DFT results

DFT (r2SCAN) gives Y2Rh2Si3 (Cmcm) an energy above hull of 96 meV/atom, a cohesive energy of 5.75 eV/atom, a states at Fermi level of 0.49 per eV per atom, an unenhanced Sommerfeld coefficient of 8.12 mJ/(mol K²) and a density of 6.33 g/cm³.
DFT (r2SCAN) gives La2Fe3Ge5 (No. 12) an energy above hull of 79 meV/atom, a cohesive energy of 4.53 eV/atom, a states at Fermi level of 0.48 per eV per atom, an unenhanced Sommerfeld coefficient of 11.2 mJ/(mol K²) and a density of 7.34 g/cm³.
DFT (r2SCAN) predicts that NaNbON (Pbcm) has an energy above hull of 92 meV/atom, a cohesive energy of 5.50 eV/atom, a states at Fermi level of 0.33 per eV per atom, an unenhanced Sommerfeld coefficient of 3.12 mJ/(mol K²) and a density of 4.45 g/cm³.
DFT (r2SCAN) gives Li6AgBr8 (No. 225) an energy above hull of 21 meV/atom, a cohesive energy of 2.97 eV/atom, a states at Fermi level of 0.27 per eV per atom, an unenhanced Sommerfeld coefficient of 9.8 mJ/(mol K²) and a density of 3.95 g/cm³.